r2SCAN+U run on FeMnLaSrO6 in Pmma finished: density of states effective mass for electrons = 1.9 m_0, effective density of states in the conduction band at 300 K = 6.7e+19 cm⁻³, energy separation to the next conduction band of the same spin = 0.16 eV, effective mass of holes = 1.2 m_0, valence band DOS mass = 2.0 m_0, VB effective density of states at 300 K = 7.2e+19 cm⁻³
r2SCAN+U run on Ni2MnV3(PO4)6 in P1 finished: density of states effective mass for electrons = 8.0 m_0, effective density of states in the conduction band at 300 K = 5.7e+20 cm⁻³, energy separation to the next conduction band of the same spin = 0.01 eV, separation between the spin-up and spin-down conduction band minima = 0.95 eV, effective mass of holes = 17 m_0, valence band DOS mass = 7.8 m_0
r²SCAN run on RbScW2O8 in P-3m1 finished: density of states effective mass for electrons = 2.4 m_0, effective density of states in the conduction band at 300 K = 9.3e+19 cm⁻³, E_CB2 − E_CB1 = 0.00 eV, effective mass of holes = 3.2 m_0, valence band DOS mass = 8.6 m_0, VB effective density of states at 300 K = 6.4e+20 cm⁻³
r²SCAN run on Co2BaP2 in P3221 finished: density of states effective mass for electrons = 3.5 m_0, effective density of states in the conduction band at 300 K = 1.6e+20 cm⁻³, E_CB2 − E_CB1 = 0.00 eV, effective mass of holes = 1.2 m_0, valence band DOS mass = 4.1 m_0, VB effective density of states at 300 K = 2.1e+20 cm⁻³